{"compound": "ScY₃", "space_group": "No. 187", "method": "DFT (r2SCAN)", "volume of the unit cell [Å³]": 126.1, "number of formula units Z": 1, "volume per atom [Å³]": 31.53}
{"compound": "MnTiBaSb₂O", "space_group": "No. 47", "method": "DFT (r2SCAN)", "volume of the unit cell [Å³]": 138.1, "number of atoms in the cell": 6}
{"compound": "SbBN2", "space_group": "P3m1", "method": "rev-vdW-DF2", "volume of the unit cell (8 atoms) [Å³]": 107.7}
{"compound": "GaInTe₂", "space_group": "No. 23", "method": "PET-OMat-S (machine-learned potential)", "volume of the unit cell [Å³]": 500.3, "number of atoms in the cell": 16}